1. CsCl₄ in P2₁/c: r2SCAN+rVV10 bulk modulus 12 GPa